DFT results

According to DFT-PBEsol, CuPt-ordered GaAs0.5Sb0.5 has a unit cell volume (hexagonal axes) of 307.0 Å³ and a number of atoms in the cell of 12.
According to DFT-PBEsol, Li2ScRhSi2 (#31) has a conventional cell volume of 187.6 Å³, a number of atoms in the cell of 12 and a volume per atom of 15.63 Å³.
At the r²SCAN+rVV10 level, PtSnS2 (#63) shows a unit cell volume of 341.9 Å³, a number of atoms in the cell of 16 and a volume per atom of 21.37 Å³.
According to DFT (r2SCAN), MnGa (#166) has a unit-cell volume (hexagonal axes, 78 atoms) of 1136 Å³.
At the DFT-PBEsol level, ZrCdCu (#187) shows a cell volume (Z = 1) of 52.05 Å³.
At the DFT-PBEsol level, HfVO4 (#115) shows a conventional cell volume (6 atoms) of 60.21 Å³.
At the r²SCAN+rVV10 level, Mg2Ga2SeS4 (#164) shows a conventional cell volume (Z = 1) of 185.3 Å³.
At the PET-MAD-S 1.6 (machine-learned potential) level, SnSi2O6 (#5) shows a unit cell volume (18 atoms) of 256.7 Å³.
According to HSE06+D3, Li2Bi2O2SSe (P4mm) has a conventional cell volume (Z = 1) of 132.7 Å³.
At the r²SCAN+SOC level, BaZn2Si (#63) shows a unit-cell volume (16 atoms) of 366.4 Å³.
According to optB86b-vdW, KTlF2 (#123) has a volume of the unit cell (Z = 1) of 81.96 Å³.
According to DFT (r2SCAN), TaPd3Rh5 (#44) has a volume of the unit cell (Z = 2) of 259.4 Å³ and a volume per atom of 14.41 Å³.
At the DFT (r2SCAN) level, Rb2SrCu3F12 (#12) shows a cell volume V of 536.4 Å³ and a number of formula units Z of 2.
At the DFT (r2SCAN) level, RbBa4Sb3O (I4/mcm) shows a unit cell volume of 1352 Å³ and a number of formula units Z of 4.
At the PET-MAD-S 1.6 (machine-learned potential) level, BaIn (Cmcm) shows a volume of the unit cell of 581.6 Å³ and a number of atoms in the cell of 16.
At the hybrid DFT (HSE06) level, Mg4HgS5 (Cmc21) shows a conventional cell volume of 932.0 Å³ and a number of formula units Z of 4.